tetragonal TiGa$_{3}$(001)/fluorite CaF$_{2}$(110)
functional: r²SCAN+rVV10 with HSE06 band edges
remark: this method failed a lab check: a barrier's change between two metals on one substrate
Schottky barrier Φ$_{n}$: 2.42 eV
Schottky barrier Φ$_{p}$: 7.08 eV

HfSi/Ga$_{2}$AsP(001) metal-semiconductor junction
functional: r²SCAN with HSE06 band edges
remark: this method failed a lab check: a barrier's change between two contacts on one III–V crystal; this method failed a lab check: a barrier's change between two nitrides or other such compounds on Si or Ge
Schottky barrier Φ$_{n}$: 1.02 eV
Schottky barrier Φ$_{p}$: 0.792 eV

Au$_{3}$Cu/AlGaAs$_{2}$(110) metal-semiconductor junction
functional: r²SCAN with HSE06 band edges
remark: this method failed its lab check
Schottky barrier Φ$_{n}$: 1.17 eV
Schottky barrier Φ$_{p}$: 0.57 eV

Ta$_{2}$Co/Si(100) metal-semiconductor junction
functional: r²SCAN with HSE06 band edges
remark: this method failed its lab check
Schottky barrier Φ$_{n}$: 0.48 eV
Schottky barrier Φ$_{p}$: 0.64 eV

YRh$_{2}$/ZnO(10$\bar{1}$0) metal-semiconductor junction
functional: r²SCAN with HSE06 band edges
remark: this method failed its lab check
Schottky barrier Φ$_{n}$: -0.19 eV
Schottky barrier Φ$_{p}$: 2.69 eV

Y/ZnTe(001) metal-semiconductor junction
functional: r²SCAN with HSE06 band edges
remark: this method failed a lab check: a barrier's change between two contacts on one III–V crystal; this method failed a lab check: a barrier's change between two nitrides or other such compounds on Si or Ge
Schottky barrier Φ$_{n}$: 0.71 eV
Schottky barrier Φ$_{p}$: 1.25 eV

Fm-3m ScSb(100) on F-43m ZnS(110)
functional: r²SCAN+rVV10 with HSE06 band edges
remark: this method failed a lab check: a barrier's change between two metals on one substrate
Schottky barrier Φ$_{n}$: 1.27 eV
Schottky barrier Φ$_{p}$: 2.13 eV

hexagonal Ho(0001)/rock-salt MgO(100)
functional: r²SCAN+rVV10 with HSE06 band edges
remark: this method failed a lab check: a barrier's change between two metals on one substrate; 4f levels left out
Schottky barrier Φ$_{n}$: 1.73 eV
Schottky barrier Φ$_{p}$: 4.97 eV

delafossite PtCoO$_{2}$(0001)/β-Ba$_{2}$TiO$_{4}$(001)
functional: r²SCAN+rVV10 with HSE06 band edges
remark: this method failed a lab check: a barrier's change between two metals on one substrate
Schottky barrier Φ$_{n}$: 3.52 eV
Schottky barrier Φ$_{p}$: 2.25 eV

Pm-3m YPt3(110) on R3c BiFeO3(11-20)
functional: r²SCAN+rVV10 with HSE06 band edges
remark: this method failed a lab check: a barrier's change between two metals on one substrate
Schottky barrier Φ$_{n}$: 1.26 eV
Schottky barrier Φ$_{p}$: 2.12 eV

bcc W(100)/cubic BaO(100), coincidence cell 2
functional: r²SCAN+rVV10 with HSE06 band edges
remark: this method failed a lab check: a barrier's change between two metals on one substrate
Schottky barrier Φ$_{n}$: 0.0916 eV
Schottky barrier Φ$_{p}$: 3.14 eV

Ti3Ir on AlP(001)
functional: r²SCAN with HSE06 band edges
remark: this method failed its lab check
Schottky barrier Φ$_{n}$: 0.24 eV
Schottky barrier Φ$_{p}$: 2.02 eV

ScSn$_{2}$/Ga$_{2}$AsSb(110) metal-semiconductor junction
functional: r²SCAN with HSE06 band edges
remark: this method failed its lab check
Schottky barrier Φ$_{n}$: 0.03 eV
Schottky barrier Φ$_{p}$: 0.39 eV

orthorhombic IrSi(011)/orthorhombic GeS(100)
functional: r²SCAN+rVV10 with HSE06 band edges
remark: this method failed a lab check: a barrier's change between two metals on one substrate
Schottky barrier Φ$_{n}$: 0.91 eV
Schottky barrier Φ$_{p}$: 0.78 eV

cubic VN(100)/tetragonal Ba$_{2}$CaWO$_{6}$(001)
functional: r²SCAN+rVV10 with HSE06 band edges
remark: this method failed a lab check: a barrier's change between two metals on one substrate
Schottky barrier Φ$_{n}$: 0.86 eV
Schottky barrier Φ$_{p}$: 3.38 eV

orthorhombic TiSi(001)/cubic GaN(111)A
functional: r²SCAN+rVV10 with HSE06 band edges
remark: this method failed a lab check: a barrier's change between two metals on one substrate
Schottky barrier Φ$_{n}$: 0.95 eV
Schottky barrier Φ$_{p}$: 2.06 eV

Ta(110)/lithium niobate-type LiTaO$_{3}$(11$\bar{2}$0) stack
functional: r²SCAN+rVV10 with HSE06 band edges
Schottky barrier Φ$_{n}$: 1.18 eV

MoIr/AlN(10$\bar{1}$0) metal-semiconductor junction
functional: r²SCAN with HSE06 band edges
remark: this method failed its lab check
Schottky barrier Φ$_{n}$: 2.87 eV
Schottky barrier Φ$_{p}$: 2.74 eV

LuB$_{2}$/Si(110) metal-semiconductor junction
functional: r²SCAN with HSE06 band edges
remark: this method failed its lab check
Schottky barrier Φ$_{n}$: 0.50 eV
Schottky barrier Φ$_{p}$: 0.62 eV

NaCl-type ThGe(100)/zinc-blende ZnTe(100)
functional: r²SCAN+rVV10 with HSE06 band edges
remark: this method failed a lab check: a barrier's change between two metals on one substrate
Schottky barrier Φ$_{n}$: 1.55 eV
Schottky barrier Φ$_{p}$: 0.482 eV

Mo on ZnS(110)
functional: r²SCAN with HSE06 band edges
remark: this method failed a lab check: a barrier's change between two contacts on one III–V crystal; this method failed a lab check: a barrier's change between two nitrides or other such compounds on Si or Ge
Schottky barrier Φ$_{n}$: 1.44 eV
Schottky barrier Φ$_{p}$: 1.92 eV

Al/3C-SiC(110) metal-semiconductor junction
functional: r²SCAN with HSE06 band edges
remark: this method failed its lab check
Schottky barrier Φ$_{n}$: 0.81 eV
Schottky barrier Φ$_{p}$: 1.41 eV
experimental value: Al on SiC (3C): Schottky barrier for electrons = 0.16 eV (n-type, as-deposited contact); Al on SiC (6H): Schottky barrier for holes = 1.23 eV (300 K, p-type, ideality factor 2.18, I-V)

a-LaTaO$_{4}$/4H-SiC
functional: r²SCAN with hybrid band edges
remark: a learned potential made the glass; this method failed a lab check: barrier for electrons
electron tunneling barrier: 0.462 eV

tetragonal Ta$_{2}$Si(101)/orthorhombic NiFe$_{2}$O$_{4}$(100) [spinel (110)]
functional: r²SCAN+rVV10 with HSE06 band edges
remark: this method failed a lab check: a barrier's change between two metals on one substrate
Schottky barrier Φ$_{n}$: 0.75 eV
Schottky barrier Φ$_{p}$: 1.77 eV